DFT (r2SCAN) predicts that MnRhSi (Pnma) has a formation energy of -0.72 eV per atom. r2SCAN+U predicts that Na4CoPoO6 (P2/c) has a formation energy of -1.54 eV per atom. DFT (r2SCAN) gives CsNaReH9 (Pnma) a formation energy of -0.31 eV per atom. DFT (r2SCAN) gives NdIrGe (Pnma) a formation energy of -0.90 eV per atom. rVV10 gives CdP4 (P21/c) a formation energy of -0.09 eV per atom. r2SCAN+U gives TlNiMo2O8 (P-3m1) a formation energy of -1.59 eV per atom. r2SCAN+rVV10 gives Tl₃DyBi₂Se₆ (C2/m) a formation energy of -0.87 eV per atom. RPA@r2SCAN gives Li₂SrO₂ (P-3m1) (remark: doubtful: it includes the strain energy of another functional's geometry) a formation energy of -2.37 eV per atom. r2SCAN+U+rVV10 gives MnI₃ (manganese triiodide) (C2/m) a formation energy of -0.53 eV per atom. MS-PBEl gives Pb₂MgMoO₆ (C2/m) (remark: doubtful: it includes the strain energy of another functional's geometry) a formation energy of -1.69 eV per atom. DFT (r2SCAN) gives Y₂RhGa (P2₁/m) a formation energy of -0.78 eV per atom. r2SCAN+rVV10 predicts that CsInSb₃As (P1) has a formation energy of -0.31 eV per atom. DFT (r2SCAN) predicts that HfRuAl (Cmcm) has a formation energy of -0.69 eV per atom. DFT (r2SCAN) predicts that Co7Ni3 (C2/m) has a formation energy of -0.02 eV per atom. DFT (r2SCAN) gives CrAlSi (Fdd2) a formation energy of -0.18 eV per atom. DFT-PBEsol predicts that MgCdSSe (P4/mmm) has a formation energy of -0.91 eV per atom. r2SCAN+rVV10 gives Ba₂CrS₃ (Pnma) a formation energy of -1.88 eV per atom. DFT (r2SCAN) gives W2Os5SiB2 (P4/mbm) a formation energy of -0.24 eV per atom. DFT (r2SCAN) gives Ba₃Ga₄ (Immm) a formation energy of -0.50 eV per atom. r2SCAN+rVV10 gives K₂PtBr₆ (potassium hexabromoplatinate(IV)) (C2/m) a formation energy of -1.15 eV per atom. Measurements on K2PtBr6 (Fm-3m) find a formation enthalpy of -1040 kJ/mol (single crystal, 298 K). PET-OMat-S (machine-learned potential) gives hafnium indium carbide MAX phase a formation energy of -0.75 eV per atom. r2SCAN+rVV10 predicts that Bi2OSCl2 (Pmc21) has a formation energy of -1.09 eV per atom. DFT (r2SCAN) predicts that Sm2AlGe6 (C2/m) has a formation energy of -0.48 eV per atom. r2SCAN+rVV10 gives Rb6CaTe4 (P63mc) a formation energy of -1.34 eV per atom. DFT-PBEsol gives TaCo₃Si₅ (I-4m2) a formation energy of -0.55 eV per atom. MS0 gives TaNi₆Ga (P4/mmm) (remark: doubtful: it includes the strain energy of another functional's geometry) a formation energy of -0.34 eV per atom. r2SCAN-L predicts that rock-salt NbC (Fm-3m) has a formation energy of -0.60 eV per atom. As measured, NbC (Fm-3m) has a formation enthalpy of -140.7 kJ/mol (298 K). r2SCAN+rVV10 gives RbLiPuCl₅ (C2/c) a formation energy of -2.33 eV per atom. DFT (r2SCAN) gives Nb3Te (Pm-3n) a formation energy of -0.21 eV per atom. DFT (r2SCAN) gives La₁₁Ru₁₂C₁₈ (I-43m) a formation energy of -0.32 eV per atom. DFT (r2SCAN) predicts that Ca₅P₉ (Fdd2) has a formation energy of -0.92 eV per atom. DFT (r2SCAN) predicts that Na₃LiTi₂O₆ (C2/m) has a formation energy of -2.72 eV per atom.